Calculated properties

HfZr2CN2 [P-3m1], on the lattice of HfNb2CN2; DFT (PBEsol); resistivity times mean free path, ρλ (along c): 9.116 10⁻¹⁶ Ω m²